{"formula": "CeNa₃Pu₂S₆", "sg": "C2/m, no. 12", "xc": "r²SCAN", "hull distance [meV per atom]": 0.0, "atomization energy per atom [eV atom⁻¹]": 4.61, "theoretical density [g/cm3]": 5.08, "formation energy with SOC [eV atom⁻¹]": -1.978}
{"formula": "orthorhombic perovskite cesium lead chloride", "xc": "r2SCAN+rVV10", "hull distance [meV per atom]": 10, "atomization energy per atom [eV atom⁻¹]": 3.39, "theoretical density [g/cm3]": 4.29, "formation energy with SOC [eV atom⁻¹]": -1.766, "expt.": "density 4.24 g/cm³ (orthorhombic, 298 K)"}
{"formula": "F₈Mn₂Si", "sg": "C2/m, no. 12", "xc": "r2SCAN+U", "hull distance [meV per atom]": 43, "theoretical density [g/cm3]": 3.97}
{"formula": "Hg3CdS4", "sg": "Pmn21", "xc": "r2SCAN+rVV10", "hull distance [meV per atom]": 36, "atomization energy per atom [eV atom⁻¹]": 2.32, "theoretical density [g/cm3]": 6.87, "formation energy with SOC [eV atom⁻¹]": -0.350}